BaPbOsO6 (P312) by r2SCAN + spin-orbit coupling -> SOC-induced valence-band spin splitting 53 meV, CB spin splitting 200 meV
Ba3ZrSn2O9 (P-3m1) by HSE06 hybrid DFT -> electronic part of the relative permittivity (ε_el) 4.09, refractive index 2.02, optical birefringence 0.001, sub-bandgap reflectance 0.114, optical polarizability 26.1 Å³ per formula unit
SrPt2In2 (C2/m) by r2SCAN meta-GGA -> 5d orbital population per Pt atom (occupied states) 9.2, centre of gravity of the occupied Pt 5d states with respect to the Fermi energy -3.11 eV, 5s orbital population per In atom (occupied states) 1.3, centre of gravity of the occupied In 5s states with respect to the Fermi energy -5.91 eV, 5p orbital population per In atom (occupied states) 2.2, centre of gravity of the occupied In 5p states with respect to the Fermi energy -3.06 eV
RbNaHg2I6 (R3) by r2SCAN+rVV10 -> calculated smallest direct gap including spin–orbit coupling (SOC) 2.08 eV
ThRuH6 (R-3m) by r2SCAN meta-GGA -> K/μ 1.74, longitudinal wave velocity 4.74 km s⁻¹, transverse elastic wave velocity v_t 2.70 km s⁻¹, mean sound speed 3.00 km s⁻¹, θ_D 438 K, minimum lattice thermal conductivity κ_min 1.4 W/mK
BaCa2Sb2 (P-3m1), holes by r2SCAN + spin-orbit coupling (remark: The undoped crystal's own electrons and holes change the coefficient by 10 μV/K or more up to 10¹⁸ per cm³ at 900 K, and the second set's often at heavier doping and lower temperature too. Those values hang on the gap, and on giving electrons and holes the same relaxation time. r2SCAN usually makes a gap too narrow. HSE06 gives these bands a gap of 1.62 eV) -> Seebeck coefficient S at T = 600 K and doping concentration 1e+18 cm⁻³ 661 μV/K, Seebeck coefficient S at T = 600 K and doping concentration 1e+19 cm⁻³ 464 μV/K, Seebeck coefficient S at T = 600 K and doping concentration 1e+20 cm⁻³ 278 μV/K, Seebeck coefficient S at T = 600 K and doping concentration 1e+21 cm⁻³ 135 μV/K
Ba2NiF6 (P-3m1) by MN15 -> calculated VBM–CBM gap 7.8 eV
P63/mmc SrCuAs(10-10) on P-4m2 InGaP2(100) [zincblende (110)] by r2SCAN+rVV10 -> interface separation energy 0.769 J m⁻², shortest interfacial contact distance 2.21 Å, potential step due to the interface dipole -1.14 eV